Simulation summary

MgVPO6 [Cm] by LDA+U → unit-cell volume 198.6 Å³, number of formula units Z 2
face-centered cubic technetium by DFT (r2SCAN) → cell volume 56.98 Å³, number of atoms in the cell 4
Ta4Cr3 [I4/mmm] by DFT (PBEsol) → cell volume (14 atoms) 207.7 Å³
osmium aluminum silicide Os6AlSi [P4/mmm] by DFT (PBEsol) → unit cell volume 110.6 Å³, number of formula units Z 1, volume per atom 13.83 Å³
austinite (calcium zinc arsenate hydroxide) by r²SCAN+rVV10 → unit-cell volume (Z = 4) 395.3 Å³
Ni2Cu2Be3Ge [P4/mmm] by DFT (r2SCAN) → unit cell volume 82.56 Å³, number of atoms in the cell 8
Si5C5H2 [P3m1] by r²SCAN+rVV10 → cell volume 122.6 Å³, number of atoms in the cell 12
Li6AsPO8 [Pm] by DFT (PBE) → cell volume 169.7 Å³, number of formula units Z 1
Pb3Se2Te [P-3m1] by DFT (PBEsol) → unit cell volume 179.9 Å³, number of formula units Z 1
copper gallium iron oxide Cu2GaFeO4 [P-6m2] by hybrid DFT (HSE06) → cell volume V (Z = 2) 179.3 Å³
lead(IV) sulfide (PbS2) [Fd-3m] by PET-OMat-S (machine-learned potential) → cell volume V (Z = 16) 1297 Å³
L10 NiPt [P4/mmm] by DFT (r2SCAN) → conventional cell volume 25.96 Å³, number of formula units Z 1
Al2In3P4Sb [R3m] by DFT (PBEsol) → volume of the conventional unit cell (hexagonal axes) 746.2 Å³, number of formula units Z 3
Ta-Al-Cu compound TaAl2Cu [P4/mmm] by DFT-LDA → cell volume (4 atoms) 56.61 Å³
Ag-Cu-In compound AgCu3In2 [P3m1] by PET-OMat-S (machine-learned potential) → conventional cell volume 104.6 Å³, number of atoms in the cell 6
rubidium cadmium oxide Rb2Cd2O3 [P21/c] by DFT (r2SCAN) → conventional cell volume (Z = 2) 271.9 Å³